DFT results

| formula | symmetry | system | measured | theory | remark | result |
|---|---|---|---|---|---|---|
| YMg9Zn3 | C2/m | - | - | r²SCAN | - | spectral width of the hyperbolic regime 0.00 eV; average interband ε₂ between 800 and 2500 nm 63 |
| C4H5CdClN2O3 | P21/c | - | - | HSE | - | theoretical band-gap energy 5.35 eV |
| Ba2Au | Cmce | - | - | TPSS | - | near-Fermi-level density of states (DOS, window half-width ≈ 0.2 eV) 0.889 states/eV per atom |
| UFeAl2 | Cmcm | - | - | r²SCAN, at 300 K with vibrations | - | V(300 K) from r2SCAN with phonon contributions 17.20 Å^3/atom |
| In2Se3 | R-3 | - | In2Se3 (phase not stated): cohesive energy 3.05 eV per atom (heats of formation), density 5.7 g/cm³ | r²SCAN+rVV10 | - | energy above the ground-state hull 42 meV atom⁻¹; crystal binding energy relative to isolated atoms 3.31 eV per atom; density ρ 5.95 g cm⁻³ |
| cubic BaF2(111) contacted by α-Al(111), coincidence cell 2 | - | - | - | r²SCAN+rVV10 with HSE06 band edges | this method failed a lab check: a barrier's change between two metals on one substrate | n-type SBH 2.29 eV; p-type SBH 6.55 eV |
| NiPd4Se | C2/m | - | - | WC | doubtful: it includes the strain energy of another functional's geometry | formation energy 0.00 eV per atom |
| Ge3Te2O12 | P213 | - | - | HSE | - | atomic volume 14.9 Å^3/atom |
| rock-salt cesium hydride | - | - | refractive index 1.28 (at 589 nm) | r²SCAN and r²SCAN+rVV10 | - | optical dielectric constant 2.93; ionic contribution to the dielectric constant 5.14; n 1.71; birefringence 0.000; optical reflectivity at photon energies below Eg 0.069; electronic dipole polarizability 5.82 Å³ per formula unit |
| Ca3SnF2 | Cmcm | - | - | r²SCAN+D3(BJ) | - | lowest zone-centre optic mode frequency (negative when imaginary) 49.58 cm⁻¹ |
| YZn3Ga2 | C2/m | - | - | r²SCAN | - | Fermi-level density of states 0.20 per eV per atom |
| Sc2Os | I4/mcm | - | - | r²SCAN | - | bulk modulus B 111 GPa |
| C8H17NO2 | P21 | - | - | r²SCAN+rVV10 | - | energy above the ground-state hull 71 meV atom⁻¹; crystal binding energy relative to isolated atoms 4.32 eV per atom; density ρ 1.27 g cm⁻³ |
| AgCuCdGeSe4 | I-4 | - | - | r²SCAN | - | density ρ 5.66 g cm⁻³; formation energy with respect to competing phases 7 meV atom⁻¹; crystal binding energy relative to isolated atoms 3.12 eV per atom |
| MoTeSe on GaSe | - | - | - | r²SCAN+rVV10 | - | interlayer binding energy per unit area 14.6 meV/Å²; vdW gap width 3.55 Å; interface dipole Δ 0.0419 eV |
| Ta4WC5 | R-3m | - | - | r²SCAN | - | Fermi-level density of states 0.35 per eV per atom |
| La12PdAuIn4 | P-62m | -2.25% biaxial strain parallel to (0001) | - | r²SCAN | - | theoretical band-gap energy 0.00 eV |
| TaMoNiB2 | Imm2 | - | - | r²SCAN | - | formation energy -0.65 eV per atom |
| Mn4Fe2Pb3Ge3 | Pmma | superlattice with a 2 + 2 repeat | - | r²SCAN | doubtful: it includes the strain energy of another functional's geometry | formation energy 0.18 eV per atom |
| Mg3Ta2O8 | Cmce | - | - | r²SCAN | - | C11 199 GPa; C12 52.4 GPa; C13 78.5 GPa; C22 208 GPa; C23 77.3 GPa; C33 185 GPa |
| CaGeP2 | C2/c | - | - | r²SCAN shifted to the HSE06 gap | - | zero-frequency electronic refractive index 3.09; optical dielectric constant 9.56; refractive index at a wavelength of 589 nm 3.72; long-wavelength refractive-index anisotropy 0.117; birefringence value (Δn) at λ = 589 nm 0.409; direct-transition absorption onset at α = 1 × 10⁴ cm⁻¹ 1.87 eV |
| Tl2TiBr2Cl4 | C2/m | - | - | r²SCAN+rVV10 shifted to the HSE06 gap | - | zero-frequency electronic refractive index 2.21; optical dielectric constant 4.88; refractive index at a wavelength of 589 nm 2.37; long-wavelength refractive-index anisotropy 0.007; birefringence value (Δn) at λ = 589 nm 0.013; νd 8.1 |
| ErCuP2 | Pnma | - | - | r²SCAN | - | average interband ε₂ between 800 and 2500 nm 12 |
| TiNbRh6Ga4 | Cmmm | - | - | GGA-PBEsol | - | lowest zone-centre optic mode frequency (negative when imaginary) 88.51 cm⁻¹ |